4H-C
functional: Tersoff (force field)
cell volume V: 45.34 Å³
number of atoms in the cell: 8
volume per atom: 5.667 Å³

InBiSe2 [C2/c]
functional: DFT (r2SCAN)
cell volume (Z = 4): 456.7 Å³

stannite Cu2HgSnSe4 [I-42m]
functional: GAM
conventional cell volume (16 atoms): 438.2 Å³

Co3O4 [Cmmm]
functional: r²SCAN+U
unit cell volume (Z = 2): 137.6 Å³
volume per atom: 9.830 Å³

Ca3Y3As2PS3 [Cm]
functional: hybrid DFT (HSE06)
volume of the conventional unit cell: 573.8 Å³
number of atoms in the cell: 24

In3BAs4 [Pm]
functional: PET-OMat-S (machine-learned potential)
conventional cell volume (Z = 1): 201.2 Å³

ordered Cd0.5Zn0.5O [R3m]
functional: SevenNet-0 (machine-learned potential)
conventional cell volume (hexagonal axes): 175.5 Å³
number of atoms in the cell: 12

HfTaMoC3 [P3m1]
functional: DFT (r2SCAN)
conventional cell volume: 67.55 Å³
number of formula units Z: 1

Ba7CuFe6F34 [C2/m]
functional: r²SCAN+U
unit cell volume: 1456 Å³
number of formula units Z: 2
volume per atom: 15.17 Å³

Sn3Se4 [Pbam]
functional: DFT (r2SCAN)
unit cell volume: 431.3 Å³
number of formula units Z: 2

Au5Ag [R32]
functional: r²SCAN+D3(BJ)-ATM+SOC
unit cell volume (hexagonal axes): 309.6 Å³
number of atoms in the cell: 18

CaCuAu4Al2 [R-3m]
functional: DFT (r2SCAN)
unit cell volume (hexagonal axes, Z = 3): 440.6 Å³
volume per atom: 18.36 Å³

NaLa2Sb2Se2I [P4/nmm]
functional: r²SCAN+rVV10
volume of the conventional unit cell: 457.3 Å³
number of atoms in the cell: 16
volume per atom: 28.58 Å³

Sr2ZnSi2O7 [P-421m]
functional: DFT (r2SCAN)
unit cell volume: 331.0 Å³
number of atoms in the cell: 24
volume per atom: 13.79 Å³

RbIrSe2 [R-3m]
functional: DFT (r2SCAN)
unit cell volume (hexagonal axes, 12 atoms): 289.8 Å³

CdIn2SiO6 [R-3]
functional: DFT (PBEsol)
cell volume V (hexagonal axes, Z = 3): 342.4 Å³